DFT results

| formula | space group | method | unscreened free-carrier plasma energy ħω_p [eV] | smallest principal Drude plasma energy ħω_p [eV] | energy of the lowest plasmon mode [eV] | solar absorptance at zero transmittance [%] | luminous transmittance of a 10 nm thick film [%] | hyperbolic window width [eV] |
|---|---|---|---|---|---|---|---|---|
| Ru₃Sc₅ | P4/mmm | r²SCAN | 3.59 | 3.37 | 12.52 | 46 | 32 | 0.00 |